First-principles data

[r2SCAN+rVV10] C26H32F2S2 in P-1: energy above hull = 114 meV/atom, cohesive energy = 4.72 eV/atom, density = 1.37 g/cm³
[r2SCAN+rVV10] C16H13BN2 in P21: energy above hull = 155 meV/atom, cohesive energy = 5.38 eV/atom, density = 1.39 g/cm³
[r2SCAN+U] SrMn(PO4)2 in P-1: energy above hull = 100 meV/atom, density = 3.68 g/cm³
[r²SCAN] NaLiSc2F8 in Cmmm: energy above hull = 49 meV/atom, cohesive energy = 5.31 eV/atom, density = 2.98 g/cm³
[r2SCAN+rVV10] MgCd3Br8 in R-3m: energy above hull = 5 meV/atom, cohesive energy = 2.68 eV/atom, density = 4.89 g/cm³
[r2SCAN+rVV10] NaPb2GaI6 in R3: energy above hull = 64 meV/atom, cohesive energy = 2.66 eV/atom, density = 5.18 g/cm³, formation energy with spin-orbit coupling = -0.694 eV/atom
[r2SCAN+rVV10] SbPS in P1: energy above hull = 116 meV/atom, cohesive energy = 3.20 eV/atom, density = 3.88 g/cm³, formation energy with spin-orbit coupling = -0.058 eV/atom
[r²SCAN] Y2MnS4 in Fd-3m: energy above hull = 21 meV/atom, cohesive energy = 5.35 eV/atom, density = 3.52 g/cm³; vs expt.: Y2MnS4 (orthorhombic, Cmcm): density = 3.94 g/cm³